formula & space group & system & functional & remark & result \\
\hline
Li4Ba3Sn8 & C2/m & - & r2SCAN & - & states at the Fermi level 0.14 per eV per atom \\
CaRuSi & P4/nmm & - & linear response in r2SCAN & - & electron-phonon coupling λ 0.20 \\
trigonal lithium hafnium selenide (LiHfSe$_{2}$) & P$\bar{3}$m1 & - & r2SCAN & - & density of states within about 0.4 eV of the Fermi level 0.362 states/eV per atom; highest zone-centre vibration of the computed cell 310.9 cm⁻¹ \\
orthorhombic lanthanum copper silicide (LaCu$_{3}$Si) & Cmcm & - & r2SCAN & - & electrons per atom (filled shells, La 5d) 2.4; band centre from the Fermi level (filled shells, La 5d) -2.37 eV; electrons per atom (filled shells, La 4f) 0.2; band centre from the Fermi level (filled shells, La 4f) -1.94 eV; electrons per atom (filled shells, Cu 3d) 9.7; band centre from the Fermi level (filled shells, Cu 3d) -3.00 eV \\
monoclinic Cs$_{2}$Hg(CO$_{3}$)$_{2}$ & C2/m & - & r2SCAN shifted to the HSE06 gap & - & refractive index at 589 nm (at 29° from c) 1.61; refractive index at 589 nm (at 53° from a) 1.71; refractive index at 589 nm (along b) 1.81 \\
glassy Nb–O (28.6 at.% Nb and 71.4 at.% O) & - & substitutional lead impurity at the niobium site ($\mathrm{Pb_{Nb}}$), mean over sites & HSE06 & this method missed its lab check; a learned potential made the glass & vertical level above valence band (charge -2 to -3) 3.48 eV; vertical level below conduction band (charge -2 to -3) 0.85 eV; vertical level above valence band (charge -3 to -2) 0.95 eV; vertical level below conduction band (charge -3 to -2) 3.38 eV \\
tetragonal CsN$_{3}$ & - & - & r2SCAN & - & static dielectric constant 6 \\
double perovskite Sr$_{2}$YOsO$_{6}$ & - & at 300 K & r2SCAN & - & lattice thermal conductivity (a) 3.4 W/(m K); lattice thermal conductivity (b) 3.3 W/(m K); lattice thermal conductivity (c) 3.5 W/(m K) \\
WNi9Ga2 & P4/mmm & - & r2SCAN & - & mean Bader charge (W) 0.87 e; mean Bader charge (Ni) -0.19 e; mean Bader charge (Ga) 0.43 e \\
monoclinic CsUO$_{2}$(SeO$_{3}$)Cl & P2$_{1}$/c & - & r2SCAN shifted to the HSE06 gap & - & onset of direct absorption at 1 per μm 4.22 eV; calculated onset above band gap 0.12 eV; onset of direct absorption at 10 per μm 4.68 eV; direct absorption at 589 nm 0.00 per μm; efficiency of an ideal solar cell 0.5 μm thick by direct absorption 0.0 % \\
tetragonal cadmium zinc selenide (CdZn$_{4}$Se$_{5}$) & I$\bar{4}$m2 & - & HSE06 & - & formation energy -0.8 eV/atom \\
Sc6As2P3Te & C2/m & - & r2SCAN & - & states at the Fermi level per eV per atom of its element (Sc 3d) 0.31; states at the Fermi level per eV per atom of its element (As 4s) 0.001; states at the Fermi level per eV per atom of its element (As 4p) 0.053; states at the Fermi level per eV per atom of its element (P 3p) 0.042; states at the Fermi level per eV per atom of its element (Te 5s) 0.001; states at the Fermi level per eV per atom of its element (Te 5p) 0.057 \\
monoclinic silver titanium oxide (Ag$_{2}$TiO$_{3}$) & C2/c & (110)-oriented surface, terminated by Ag over O and TiO, from the bulk band edges & r2SCAN & - & surface ionization energy 5.7 eV \\
monoclinic barium strontium cobalt fluoride (BaSr$_{2}$CoF$_{8}$) & P2/m & - & r2SCAN+U shifted to the HSE06 gap & - & refractive index at 589 nm (at 35° from a) 1.51; refractive index at 589 nm (along b) 1.52; refractive index at 589 nm (at 41° from c) 1.52 \\
rhombohedral calcium palladium silicide (Ca$_{2}$Pd$_{3}$Si) & R$\bar{3}$m & +1% biaxial strain in the (11-20) plane & optB88-vdW & - & volume 19 Å³/atom \\
trigonal CrCmTeO$_{6}$ & P$\bar{3}$1c & - & r2SCAN+U shifted to the HSE06 gap & - & onset of direct absorption at 1 per μm 4.73 eV; calculated onset above band gap 0.68 eV; onset of direct absorption at 10 per μm 5.17 eV; direct absorption at 589 nm 0.00 per μm; efficiency of an ideal solar cell 0.5 μm thick by direct absorption 0.0 % \\